formula & symmetry & system & experimental value & method & remark & result \\
\hline
orthorhombic BSeCl & Amm2 & uniaxial strain ε = +1% along [010] & - & HSE06+D3 & - & calculated band gap 2.9 eV \\
colquiriite LiCAF & - & - & Young's modulus = 110 GPa (single crystal) & vdW-DF3-opt2 & - & isotropic shear modulus 38.5 GPa; isotropic Young's modulus 97.9 GPa; isotropic Poisson's ratio 0.273; elastic constant C11 121 GPa; elastic constant C12 43.6 GPa; elastic constant C13 52.7 GPa \\
tetragonal Sn$_{2}$(PO$_{4}$)F & P$\bar{4}$2$_{1}$m & - & - & r2SCAN+rVV10 & - & density 4.40 g/cm³; energy above competing phases 86 meV/atom; cohesive energy 4.87 eV/atom \\
monoclinic CuPtCl$_{4}$ & C2/c & - & - & r2SCAN+U+rVV10 & - & energy above hull 59 meV/atom; density 4.80 g/cm³; formation energy with spin-orbit coupling -0.582 eV/atom \\
tetragonal Ba$_{2}$MnTeO$_{6}$ & P4/mmm & - & - & PBEsol+DMFT & - & largest lasting moment of a d shell in the paramagnet 4.188 μB; largest instantaneous moment of a d shell 4.285 μB \\
Sr6CdHf(BO3)6 & R-3 & - & - & r2SCAN & - & highest mode slope 3.6 cm-1/GPa; highest mode Gruneisen parameter 0.21; least Gruneisen parameter of modes from 50 cm-1 -0.12; bulk modulus 77 GPa \\
orthorhombic AgMgPt$_{2}$O$_{6}$ & Cmmm & temperature: 600 K & - & r2SCAN & - & frequency below which heat is carried (50%) 81 cm-1; frequency below which heat is carried (90%) 234 cm-1 \\
amorphous Zr95La5 oxynitride with 20% N & - & - & - & r2SCAN+rVV10 & a learned potential made the glass; this method failed its lab check; its conductivities tend to be low & Allen-Feldman thermal conductivity (600 K) 1.15 W/(m K) \\